First-principles data

r²SCAN predicts that Mg5AgAu3 in P63/mcm has an interband ε$_{2}$ at 3 eV of 5.3 and an interband ε$_{2}$ at 5 eV of 3.2.

r²SCAN predicts that Mg8RhAg2 in C2/m has an interband ε$_{2}$ at 0.5 eV of 95, an interband ε$_{2}$ at 0.75 eV of 54, an interband ε$_{2}$ at 1 eV of 37, an interband ε$_{2}$ at 1.25 eV of 22, an interband ε$_{2}$ at 1.5 eV of 16 and an interband ε$_{2}$ at 2 eV of 18.

r²SCAN+rVV10 gives sulphotsumoite (Bi$_{3}$STe$_{2}$) an interband ε$_{2}$ at 0.5 eV of 14, an interband ε$_{2}$ at 0.75 eV of 12, an interband ε$_{2}$ at 1 eV of 12, an interband ε$_{2}$ at 1.25 eV of 11, an interband ε$_{2}$ at 1.5 eV of 13 and an interband ε$_{2}$ at 2 eV of 24.

r²SCAN predicts that intermetallic BaMg$_{5}$Zn$_{2}$ in Immm has an interband ε$_{2}$ at 0.5 eV of 74, an interband ε$_{2}$ at 0.75 eV of 42, an interband ε$_{2}$ at 1 eV of 30, an interband ε$_{2}$ at 1.25 eV of 26, an interband ε$_{2}$ at 1.5 eV of 25 and an interband ε$_{2}$ at 2 eV of 17.

r²SCAN+rVV10 gives Hg·NH$_{3}$ in Aem2 an interband ε$_{2}$ at 0.5 eV of 0.04, an interband ε$_{2}$ at 0.75 eV of 1.0, an interband ε$_{2}$ at 1 eV of 5.7, an interband ε$_{2}$ at 1.25 eV of 3.6, an interband ε$_{2}$ at 1.5 eV of 2.5 and an interband ε$_{2}$ at 2 eV of 5.5.

r²SCAN gives BaAu2Ga5 in C2/m an interband ε$_{2}$ at 3 eV of 13 and an interband ε$_{2}$ at 5 eV of 4.5.

r²SCAN predicts that intermetallic Y$_{2}$Co$_{2}$Ag in P4/mbm has an interband ε$_{2}$ at 0.5 eV of 70, an interband ε$_{2}$ at 0.75 eV of 47, an interband ε$_{2}$ at 1 eV of 36, an interband ε$_{2}$ at 1.25 eV of 27, an interband ε$_{2}$ at 1.5 eV of 24 and an interband ε$_{2}$ at 2 eV of 16.

r²SCAN predicts that Zr$_{6}$RuN$_{4}$ (zirconium ruthenium nitride) in Cmcm has an interband ε$_{2}$ at 0.5 eV of 67, an interband ε$_{2}$ at 0.75 eV of 44, an interband ε$_{2}$ at 1 eV of 41, an interband ε$_{2}$ at 1.25 eV of 32, an interband ε$_{2}$ at 1.5 eV of 26 and an interband ε$_{2}$ at 2 eV of 17.

r²SCAN predicts that La$_{2}$Rh$_{3}$CuP$_{4}$ (lanthanum rhodium copper phosphide) in P$\bar{4}$m2 has an interband ε$_{2}$ at 0.5 eV of 62, an interband ε$_{2}$ at 0.75 eV of 37, an interband ε$_{2}$ at 1 eV of 25, an interband ε$_{2}$ at 1.25 eV of 23, an interband ε$_{2}$ at 1.5 eV of 17 and an interband ε$_{2}$ at 2 eV of 10.

r²SCAN gives intermetallic ScMg$_{3}$Zn$_{8}$ in P3m1 an interband ε$_{2}$ at 3 eV of 16 and an interband ε$_{2}$ at 5 eV of 3.7.

r²SCAN gives RhAl$_{6}$Si$_{2}$ (rhodium aluminum silicide) in P$\bar{6}$2m an interband ε$_{2}$ at 0.5 eV of 35, an interband ε$_{2}$ at 0.75 eV of 44, an interband ε$_{2}$ at 1 eV of 28, an interband ε$_{2}$ at 1.25 eV of 26, an interband ε$_{2}$ at 1.5 eV of 33 and an interband ε$_{2}$ at 2 eV of 47.

r²SCAN gives SrCaMgIn in F-43m an interband ε$_{2}$ at 0.5 eV of 63, an interband ε$_{2}$ at 0.75 eV of 30, an interband ε$_{2}$ at 1 eV of 20, an interband ε$_{2}$ at 1.25 eV of 14, an interband ε$_{2}$ at 1.5 eV of 13 and an interband ε$_{2}$ at 2 eV of 19.

r²SCAN predicts that intermetallic CaScCu$_{2}$ in P4/mmm has an interband ε$_{2}$ at 0.5 eV of 57, an interband ε$_{2}$ at 0.75 eV of 44, an interband ε$_{2}$ at 1 eV of 13, an interband ε$_{2}$ at 1.25 eV of 7.2, an interband ε$_{2}$ at 1.5 eV of 9.6 and an interband ε$_{2}$ at 2 eV of 10.

r²SCAN predicts that intermetallic Mg$_{7}$In$_{5}$ in C2/m has an interband ε$_{2}$ at 3 eV of 4.7 and an interband ε$_{2}$ at 5 eV of 0.90.

r²SCAN predicts that intermetallic LaRhGa in Pnma has an interband ε$_{2}$ at 0.5 eV of 53, an interband ε$_{2}$ at 0.75 eV of 33, an interband ε$_{2}$ at 1 eV of 30, an interband ε$_{2}$ at 1.25 eV of 26, an interband ε$_{2}$ at 1.5 eV of 21 and an interband ε$_{2}$ at 2 eV of 21.

r²SCAN gives intermetallic Ba$_{2}$Pd$_{5}$Cu$_{5}$ in Pmmm an interband ε$_{2}$ at 3 eV of 12 and an interband ε$_{2}$ at 5 eV of 5.0.